HSE gives CoPaI6 (#162) a calculated VBM–CBM gap of 1.6 eV.
mBEEF predicts that ordered Na2S0.5Se0.5 (#123) has a V/N of 24 A^3/atom.
r2SCAN+rVV10 with HSE06 band edges gives the β-BeO2H2 (011)/cubic PbSe (100) heterojunction an E_v(BeO2H2) - E_v(PbSe) of -4.38 eV and an E_c(BeO2H2) - E_c(PbSe) of 2.92 eV.
r2SCAN+rVV10 gives K2CoSe2 (Ibam) a largest sphere-integrated spin magnetic moment of 2.28 μ_B.
HSE gives Rb3HSe (#221) a calculated VBM–CBM gap of 3.4 eV.
r²SCAN gives BiSc2TaO8 (#65) an average net Bader charge per Bi atom of 2.65 e, an average net Bader charge per Sc atom of 2.15 e, an average net Bader charge per Ta atom of 3.07 e and an average net Bader charge per O atom of -1.25 e.
r2SCAN+rVV10 gives HgSe (P63/m) an imaginary part of the interband dielectric function at 3 eV of 4.7 and an imaginary part of the interband dielectric function at 5 eV of 4.5.
r²SCAN gives a (11-20)-oriented SmPd2Al3 surface (#191) a WF of 4.0 eV.
HSE gives the (010) surface of Tb2Si2O7 (P-1) (ending in O (out of 3 O) over O, 2 O (out of 3 O) and Si, from the bulk band edges) (remark: 4f levels left out) a surface EA of 1.9 eV.
GGA-PBEsol gives SrAl4 (#139) (remark: doubtful) a density of states N(E) averaged over approximately E_F ± 0.2 eV of 0.404 states/eV per atom.
r²SCAN predicts that Sr3Al3TaSi2O14 (P321) (at 300 K) has a frequency at which the normalised accumulated lattice thermal conductivity reaches 50% of 59 cm-1 and a frequency at which the normalised accumulated lattice thermal conductivity reaches 90% of 298 cm-1.
r2SCAN+rVV10 predicts that W(110) on HfO2(101) (tetragonal zirconia structure) (remark: this method failed a lab check: a work of adhesion's change between two substrates) has an interface separation energy of 1.86 J/m^2, an effective work of adhesion min(W_sep, 2γ_metal) of 1.86 J/m^2 and a Young–Dupré contact angle of 122 deg.
CHGNet 0.3.0 (machine-learned potential) predicts that SrNi4O8 (#166) has a wavenumber of the lowest-lying optical phonon at the Brillouin zone centre (negative if imaginary) of 51.81 cm-1.
GGA-PBEsol predicts that ordered PbS0.25Se0.75 (#160) has a V/N of 36 A^3/atom.
r2SCAN+rVV10 predicts that KSnAs (#186) has a 1D u_rms(K) at 0 K of 0.066 angstrom, a 1D u_rms(Sn) at 0 K of 0.043 angstrom and a 1D u_rms(As) at 0 K of 0.047 angstrom.
HSE predicts that ScIBr (#160) has a calculated E_g (direct) of 1.36 eV.
r2SCAN with spin–orbit coupling gives holes in BaAl2(P2O7)2 (#2) a maximum S²σ/τ at 300 K of 10 ×10¹⁰ W/(m K² s), a maximum S²σ/τ at 600 K of 14 ×10¹⁰ W/(m K² s) and a maximum S²σ/τ at 900 K of 14 ×10¹⁰ W/(m K² s).
r2SCAN+U and HSE06 predicts that Cs7Ni4F15 (P21/c) has a frequency of the strongest IR mode of 393 cm-1, an integrated IR intensity (strongest peak) of 607 km/mol, an IR intensity summed over all modes of 4498 km/mol and a wavenumber of the highest-lying longitudinal polar phonon of 469 cm-1.
r²SCAN gives ordered MgGa0.5Al0.5 (#12) a density of states at the Fermi level of 0.34 per eV per atom.
r2SCAN with spin–orbit coupling predicts that YCoP (#187) has an orbital contribution to the Co magnetic moment with spins oriented along the a axis of 0.054 μ_B.
r²SCAN predicts that YZr2Ni (#99) has an average Bader volume of Y of 19.2 Å3, an average Bader volume of Zr of 23.2 Å3 and an average Bader volume of Ni of 21.6 Å3.
r2SCAN+U predicts that a (100)-oriented LuVO3 perovskite surface (terminated by 2 O, with Lu beneath) has a specific surface energy of 1.6 J/m^2.
r²SCAN predicts that MgAg2Au3 (#65) has a calculated energy gap including spin-orbit interaction of 0.00 eV.
r²SCAN predicts that Si(i) diffusion in zinc telluride (charge state +2) has a three-dimensional migration energy of 1.17 eV.
rVV10 gives an ultrathin sheet of SnAsTe3 (#160) (2-layer slab) a density of states N(E) averaged over approximately E_F ± 0.2 eV of 0.535 states/eV per atom.
r²SCAN gives MnPtPaO6 (#15) a shortest Mn–O bond length of 1.94 angstrom, a shortest Pt–O bond length of 2.02 angstrom and a shortest Pa–O bond length of 2.11 angstrom.
SevenNet-l3i5 (machine-learned potential) gives Cu2ZnGeTe3Se (#38) (Cm-ordered, unlike-pair fraction 42%) a K_0 of 51 GPa.
r2SCAN+rVV10 gives Cs2PdI2Br4 (I4/mmm) an effective mass of conduction electrons within the a–b plane of 1.6 m0 and an electron effective mass along c of 0.069 m0.
r2SCAN with spin–orbit coupling gives holes in Ag6SeSF2 (P1) (remark: The undoped crystal's own electrons and holes change the coefficient by 10 μV/K or more up to 10¹⁸ per cm³ at 600 K and up to 10¹⁹ at 900 K, and the second set's often at heavier doping and lower temperature too. Those values, of which some even have their sign reversed, hang on the gap, and on giving electrons and holes the same relaxation time. r2SCAN usually makes a gap too narrow. HSE06 gives these bands a gap of 1.28 eV) a maximum S²σ/τ at 300 K of 11 ×10¹⁰ W/(m K² s), a maximum S²σ/τ at 600 K of 21 ×10¹⁰ W/(m K² s) and a maximum S²σ/τ at 900 K of 28 ×10¹⁰ W/(m K² s).
r²SCAN gives Ag2RuF6 (#12) an energy above hull (E_hull) of 0.0 meV/atom, an atomization energy per atom of 3.59 eV per atom and a density of 5.40 g/cm³.
MVS gives SrCu2O3 (#65) (shear strain of +2.4% between the [001] and [010] directions) a density of states N(E) averaged over approximately E_F ± 0.2 eV of 0.301 states/eV per atom.
r²SCAN predicts that amorphous Al61Ta28Si11 oxide (remark: a learned potential made the glass) has a formation energy of -3.036 eV per atom.